DFT results

compound & symmetry & theory & result \\
\hline
Rb2CaCdF6 & P4/mbm & r2SCAN meta-GGA & unit cell volume (Z = 2) 346.2 Å³; volume per atom 17.31 Å³ \\
Mg2Al2S5 & P-3m1 & r²SCAN+rVV10 & unit cell volume 177.8 Å³; number of formula units Z 1 \\
Sn$_{5}$GeSi$_{2}$C$_{4}$ & No. 1 & r2SCAN meta-GGA & unit cell volume 223.0 Å³; number of formula units Z 1 \\
Ba$_{2}$SrCaS$_{4}$ & No. 65 & r2SCAN meta-GGA & unit cell volume (16 atoms) 473.3 Å³; volume per atom 29.58 Å³ \\
LaPd3B & Pm-3m & r2SCAN meta-GGA & unit cell volume 84.65 Å³; number of atoms in the cell 5; volume per atom 16.93 Å³ \\
SrIrIn$_{5}$ & No. 123 & r2SCAN meta-GGA & unit cell volume 171.2 Å³; number of atoms in the cell 7 \\
Hg$_{3}$Se$_{2}$S & No. 9 & HSE06 hybrid DFT & unit cell volume 678.0 Å³; number of formula units Z 4; volume per atom 28.25 Å³ \\
In5As4Sb & I-4 & HSE06 hybrid DFT & unit cell volume 594.1 Å³; number of formula units Z 2 \\
Mg5Ag6Pb & Immm & r²SCAN+SOC & unit cell volume 452.2 Å³; number of atoms in the cell 24 \\
CsSrY$_{2}$Te$_{4}$ & No. 166 & DFT (PBE) & unit cell volume (hexagonal axes, 24 atoms) 871.4 Å³ \\
HfAu$_{2}$ & No. 139 & DFT-LDA & unit cell volume 104.8 Å³; number of formula units Z 2 \\
MnNi$_{7}$O$_{8}$ & No. 225 & PBE+U & unit cell volume 613.1 Å³; number of formula units Z 4 \\